Simulation summary

We ran r²SCAN on tetragonal Sc3AgAl2 in P4/mmm, #123 and found that its 450 nm reflectance is 50 %, its 550 nm reflectance is 58 %, its 633 nm reflectance is 59 % and its 650 nm reflectance is 59 %.
We ran r²SCAN on monoclinic K2NHS2O6 in C2/c, #15 and found that its electron effective mass m_n* (density of states) is 0.55 mₑ, its N_C (300 K) is 1e+19 cm⁻³, its energy separation to the next conduction band is 1.20 eV, its valence-band hole effective mass is 18 mₑ, its valence-band density-of-states effective mass is 13 mₑ and its effective valence band density of states (300 K) is 1.1e+21 cm⁻³.
When tetragonal Ti2Cu3 in I4/mmm, #139 (sheared by +0.75% between the [001] and [100] axes) is calculated with EAM (force field), the strain energy is 0.179 meV/atom and the σ_shear is 0.604 GPa.
We ran r²SCAN on the (100) surface of TbNi4Au in F-43m (ending in half a plane of Au over 2 Ni) and found that its electron work function is 4.66 eV.
When rhombohedral LaFCl2 in R3m, #160 is calculated with rev-vdW-DF2, the reciprocal of the direction-averaged inverse hole effective mass is 1.117 mₑ.
When monoclinic Y3Zn2Si4 in C2/m, #12 is calculated with r²SCAN, the (ρλ)_max (worst transport axis) is 30.2 ×10⁻¹⁶ Ω m².
We ran r²SCAN on Pt3Cu in Cmmm and found that its mean Pt Bader volume is 15.8 Å³ and its mean Cu Bader volume is 10.4 Å³.
When orthorhombic Cs3Pb2I3Cl4 in Immm, #71 is calculated with r2SCAN+rVV10, the minimum lead–chlorine bond distance d_min is 2.76 Å, the minimum lead–iodine bond distance d_min is 3.14 Å, the minimum cesium–chlorine bond distance d_min is 3.35 Å and the minimum cesium–iodine bond distance d_min is 3.88 Å.
We ran GGA-PBEsol on BiInS2 in R3m and found that its incompressibility is 35 GPa.
We ran r²SCAN on rhombohedral LiBi2InO6 in R3, #146 and found that its cell volume per atom is 13.5 Å³/atom.
We ran PBEsol+DMFT on rhombohedral KNbO3 in R-3, #148 and found that its largest long-lived d-shell local moment in the paramagnetic state is 0.055 μ_B and its max. instantaneous d moment is 1.359 μ_B.
We ran r²SCAN on tetragonal SrAg2Sn2 in I4/mmm, #139 and found that its Im ε_inter at ħω = 3 eV is 8.2 and its Im ε_inter at ħω = 5 eV is 4.5.
When monoclinic Rb5ThO5 in C2/m, #12 is calculated with r²SCAN, the saturation magnetisation μ_0M_s is 0.047 T and the spin polarisation at the Fermi level is -100 %.
We ran r²SCAN on cubic Ru2CrGe (111) in Fm-3m, #225 (outermost layer a half-occupied layer of Ru, subsurface Ge) and found that its electron work function is 4.38 eV.
When monoclinic BiTaS4 in C2/m, #12 is calculated with r2SCAN+rVV10, the second-order elastic constant C44 is 49.2 GPa, the second-order elastic constant C55 is 30.8 GPa, the second-order elastic constant C66 is 18.1 GPa, the second-order elastic constant C15 is -13.6 GPa, the second-order elastic constant C25 is -4.6 GPa and the second-order elastic constant C35 is -36.4 GPa.
We ran r²SCAN on alluaudite-type Na3In2(PO4)3 and found that its ratio of bulk to shear moduli (K/G) is 1.92, its v_l is 6.10 km s⁻¹, its shear wave velocity is 3.38 km s⁻¹, its mean sound velocity v_m is 3.76 km s⁻¹, its θ_Debye is 490 K and its lower limit of lattice thermal conductivity is 1.4 W/m-K.
When Pd8ZnSb2 in Immm is calculated with r²SCAN, the 450 nm reflectance is 55 %, the 550 nm reflectance is 60 %, the 633 nm reflectance is 63 % and the 650 nm reflectance is 64 %.
We ran r²SCAN on monoclinic Sc2Nb4In3C3 in C2/c, #15 and found that its enthalpy of formation is -0.63 eV atom⁻¹.
When LTT Pr2NiO4 is calculated with HSE (remark: 4f levels left out), the computed direct band gap is 3.80 eV.
We ran HSE on triclinic Ni3Mn2Ti(PO4)6 in P1, #1 and found that its computed direct band gap is 1.34 eV.
When AlSiAsSe in P3m1 (at 300 K) is calculated with r2SCAN+rVV10, the phonon thermal conductivity in the a direction inside one 100 nm grain is 18 W/m-K, the lattice contribution to the thermal conductivity along b within one grain of size 100 nm is 18 W/m-K and the c-axis κ_ph within one 100 nm crystallite is 0.99 W/m-K.
We ran r²SCAN on orthorhombic NbNi3Au2 in Cmmm, #65 and found that its cell volume per atom is 13.9 Å³/atom.
When Fe_{Ca} in cubic CaSiO3 perovskite in Pm-3m, #221 (substitution level 1/8) is calculated with TPSS, the M_tot per cell is 4 μ_B and the largest atomic spin magnetic moment is 3.594 μ_B.
When MgGa4O7 in C2/c is calculated with r²SCAN, the isochoric specific heat capacity (298 K) is 0.526 kJ/(kg K).